DFT results

Formula & Symmetry & Method & max abs(m) in O atomic spheres [μB] \\
\hline
cubic Sr$_{4}$YTi$_{3}$O$_{12}$ & Im$\bar{3}$m & DFT-HSE06 & 0.12 \\